Computed values

Formula  Space group  Theory  Absolute value of the nuclear quadrupole coupling constant of zinc [MHz]  Position of the highest-frequency peak in the zinc NQR spectrum [MHz]
Cs<sub>2</sub>HgZn<sub>2</sub>Se<sub>4</sub>  C2/m, No. 12  r²SCAN+rVV10  7.22  1.92